## Ba3Zr2S7 (I4/mmm)
r²SCAN+rVV10 results
unit cell volume: 638.6 Å³
number of atoms in the cell: 24

## orthorhombic KNaSe (Pnma)
r²SCAN+rVV10 results
volume of the unit cell (12 atoms): 328.7 Å³

## trigonal Mg2ZnS3 (P-3m1)
AM05 results
conventional cell volume: 102.7 Å³
number of atoms in the cell: 6

## tetragonal Ga2Se2Te (I41md)
PET-OMAD-S (machine-learned potential) results
conventional cell volume (20 atoms): 563.2 Å³
volume per atom: 28.16 Å³

## Rb2RuCl4F2 (C2/m)
r²SCAN+rVV10 results
unit cell volume (Z = 2): 437.9 Å³

## tetragonal LuRu2Si2 (I4/mmm)
r2SCAN results
volume of the conventional unit cell: 161.1 Å³
number of formula units Z: 2
volume per atom: 16.11 Å³

## wurtzite InAs (P63mc)
PBEsol results
unit-cell volume (Z = 2): 113.0 Å³

## monoclinic BaRuCoO5 (C2/c)
PET-OMat-S (machine-learned potential) results
unit-cell volume (Z = 4): 451.2 Å³

## orthorhombic V4C3 (Cmmm)
PET-MAD-S 1.6 (machine-learned potential) results
unit-cell volume (14 atoms): 137.8 Å³

## monoclinic FrCs2I3Cl6 (C2/m)
PET-MAD-S 1.6 (machine-learned potential) results
cell volume V: 857.3 Å³
number of atoms in the cell: 24

## monoclinic Ga2AlInAs2Sb2 (Pm)
PET-MAD-S 1.6 (machine-learned potential) results
volume of the unit cell: 217.5 Å³
number of formula units Z: 1

## cubic Nb6AuAl (Pm-3)
r2SCAN results
conventional cell volume: 140.8 Å³
number of formula units Z: 1